1. monoclinic CsGaTe2 [#15]: r²SCAN+rVV10 hull distance 0.0 meV per atom, E_coh per atom 3.10 eV per atom, theoretical density 4.88 g/cm³, formation energy with SOC -0.890 eV per atom
2. triclinic Bi4Nb2O11 [#2]: DFT-r2SCAN hull distance 0.0 meV per atom, E_coh per atom 5.14 eV per atom, theoretical density 8.02 g/cm³, formation energy with SOC -1.898 eV per atom
3. Ba4Ir3NbO12 [R-3m]: DFT-r2SCAN hull distance 0.0 meV per atom, E_coh per atom 5.75 eV per atom, theoretical density 8.48 g/cm³, formation energy with SOC -2.260 eV per atom
4. rhombohedral Rb2Sr(TeO3)2 [#166]: DFT-r2SCAN hull distance 22 meV per atom, E_coh per atom 4.08 eV per atom, theoretical density 4.46 g/cm³, formation energy with SOC -1.805 eV per atom
5. triclinic C4H4CuIN2S [#2]: r²SCAN+rVV10 hull distance 225 meV per atom, E_coh per atom 4.55 eV per atom, theoretical density 2.94 g/cm³, formation energy with SOC -0.052 eV per atom
6. monoclinic CsSb2F11 [#14]: DFT-r2SCAN hull distance 0.0 meV per atom, E_coh per atom 3.75 eV per atom, theoretical density 4.06 g/cm³, formation energy with SOC -2.636 eV per atom
7. monoclinic Rb2TiHF7 [#11]: DFT-r2SCAN hull distance 1 meV per atom, E_coh per atom 4.53 eV per atom, theoretical density 3.30 g/cm³
8. orthorhombic AgGaP2S6 [#61]: r²SCAN+rVV10 hull distance 0.0 meV per atom, E_coh per atom 3.59 eV per atom, theoretical density 3.18 g/cm³
9. TlTeS3 [C2/m]: r²SCAN+rVV10 hull distance 46 meV per atom, E_coh per atom 2.94 eV per atom, theoretical density 5.55 g/cm³, formation energy with SOC -0.088 eV per atom
10. hexagonal CaNiO3 [#186]: DFT-r2SCAN hull distance 55 meV per atom, E_coh per atom 4.92 eV per atom, theoretical density 4.34 g/cm³
11. orthorhombic AgB3O5 [#33]: DFT-r2SCAN hull distance 7 meV per atom, E_coh per atom 6.14 eV per atom, theoretical density 4.39 g/cm³
12. monoclinic Ba2CuMgCr2F14 [#15]: r²SCAN+U hull distance 24 meV per atom, theoretical density 4.69 g/cm³
13. C15H12Cl2N2 [P-1]: r²SCAN+rVV10 hull distance 295 meV per atom, E_coh per atom 5.05 eV per atom, theoretical density 1.53 g/cm³
14. triclinic C3H5F6FeN4O3P [#2]: r²SCAN+rVV10 hull distance 424 meV per atom, E_coh per atom 4.31 eV per atom, theoretical density 2.17 g/cm³
15. triclinic C22H30MnN12O8 [#2]: r²SCAN+rVV10 hull distance 190 meV per atom, E_coh per atom 4.75 eV per atom, theoretical density 1.63 g/cm³
16. AgMnPdO4 [Imma]: r²SCAN+U hull distance 63 meV per atom, theoretical density 6.52 g/cm³
17. orthorhombic NaCuTiS3 [#62]: DFT-r2SCAN hull distance 0.0 meV per atom, E_coh per atom 4.33 eV per atom, theoretical density 3.47 g/cm³
18. K2Mn2Br7 [P-1]: r²SCAN+U+rVV10 hull distance 92 meV per atom, theoretical density 3.46 g/cm³
19. YbAsO4 [I41/amd]: DFT-r2SCAN hull distance 0.0 meV per atom, E_coh per atom 5.11 eV per atom, theoretical density 6.80 g/cm³, formation energy with SOC -2.421 eV per atom
20. triclinic C16H8N4O4 [#2]: r²SCAN+rVV10 hull distance 221 meV per atom, E_coh per atom 5.60 eV per atom, theoretical density 1.75 g/cm³
21. tetragonal Ba2CoTaO6 [#139]: r²SCAN+U hull distance 27 meV per atom, theoretical density 7.61 g/cm³, formation energy with SOC -2.832 eV per atom
22. monoclinic C10H10N2O7S2Zn2 [#15]: r²SCAN+rVV10 hull distance 241 meV per atom, E_coh per atom 4.75 eV per atom, theoretical density 2.15 g/cm³
23. monoclinic CsBaPdO3 [#12]: DFT-r2SCAN hull distance 81 meV per atom, E_coh per atom 4.14 eV per atom, theoretical density 6.03 g/cm³
24. orthorhombic RbKMgH4 [#63]: DFT-r2SCAN hull distance 3 meV per atom, E_coh per atom 2.14 eV per atom, theoretical density 2.20 g/cm³
25. rhombohedral rhodium(III) oxide [#167]: DFT-r2SCAN hull distance 7 meV per atom, E_coh per atom 4.77 eV per atom, theoretical density 7.97 g/cm³; vs experimental value: density 8.2 g/cm³ (hexagonal, 298 K)
26. triclinic C14H19IN2 [#2]: r²SCAN+rVV10 hull distance 129 meV per atom, E_coh per atom 4.64 eV per atom, theoretical density 1.66 g/cm³, formation energy with SOC -0.101 eV per atom
27. monoclinic TlPb2NpCl8 [#10]: r²SCAN+U hull distance 68 meV per atom, theoretical density 4.71 g/cm³
28. monoclinic Ag2Mo3O10 [#12]: DFT-r2SCAN hull distance 128 meV per atom, E_coh per atom 5.00 eV per atom, theoretical density 4.76 g/cm³
29. Rb2NaNp3S8 [Pc]: r²SCAN+rVV10 hull distance 83 meV per atom, E_coh per atom 4.66 eV per atom, theoretical density 4.46 g/cm³, formation energy with SOC -1.649 eV per atom
30. tetragonal Na2ZnSiS4 [#82]: DFT-r2SCAN hull distance 17 meV per atom, E_coh per atom 3.64 eV per atom, theoretical density 2.52 g/cm³
31. KLiMoO4·H2O [Pbca]: DFT-r2SCAN hull distance 0.0 meV per atom, E_coh per atom 4.63 eV per atom, theoretical density 2.85 g/cm³
32. triclinic C16H12Cd3N2O16 [#2]: r²SCAN+rVV10 hull distance 140 meV per atom, E_coh per atom 5.09 eV per atom, theoretical density 2.79 g/cm³